Ba2CuZnSn2 (P-6m2) | optB88-vdW | computed band gap E_g 0.00 eV
Sr2MnTeO6 (100) (I4/m), film 11.2 angstroms in thickness | DFT-HSE06 (remark: not the ground state) | computed band gap E_g 1.79 eV
BaMnO2 (Imma) | DFT-HSE06 | computed band gap E_g 1.58 eV
Sc7Bi (Fm-3m) | DFT-r2SCAN | computed band gap E_g 0.00 eV
Rh4CoSi2 (R-3m), parallel (FM) spin order | DFT-r2SCAN | computed band gap E_g 0.00 eV
Ca5Ag4Al (P4/mmm) | DFT-r2SCAN | computed band gap E_g 0.00 eV
Ag2Cr3TaS8 (P1) | DFT-HSE06 | computed band gap E_g 1.53 eV
ordered Mg0.5Zn0.5Te (P-4m2), 1/1 superlattice | DFT-r2SCAN | computed band gap E_g 2.10 eV
Cu0.5Ag0.5GaSe2 (I-42d), random alloy | DFT-HSE06 | computed band gap E_g 1.31 eV
CaCu2SiSe3Te (Cm), ordered, space group Cm, 54% unlike pairs | DFT-r2SCAN | computed band gap E_g 1.54 eV
ordered Rb0.5Li0.5Br (Cmcm) | r2SCAN+rVV10 | computed band gap E_g 4.97 eV
BaCu (Cmcm) | WC | computed band gap E_g 0.00 eV